First-principles data

At the r²SCAN+rVV10 with HSE06 band edges level, the H(i) defect in wurtzite ZnTe shows a trap level Et − Ev (+/−) of 0.88 eV and a trap depth Ec − Et (+/−) of 1.46 eV.
According to r²SCAN with HSE06 band edges, the Zn(Mg) defect in kieserite (MgSO4·H2O) has a trap level Et − Ev (0/2−) of 7.11 eV and a trap depth Ec − Et (0/2−) of 0.56 eV.
According to DD-RSH-CAM, the Ge(As) defect in tetragonal MgGeAs2 [I-42d, no. 122] has a trap level Et − Ev (+/0) of 0.11 eV, a trap depth Ec − Et (+/0) of 1.61 eV, a trap level Et − Ev (0/−) of 0.77 eV and a trap depth Ec − Et (0/−) of 0.95 eV.
At the HSE06 hybrid DFT level, the As(B) defect in cubic BAs shows a trap level Et − Ev (2+/+) of 0.83 eV, a trap depth Ec − Et (2+/+) of 1.00 eV, a trap level Et − Ev (+/0) of 1.30 eV and a trap depth Ec − Et (+/0) of 0.53 eV.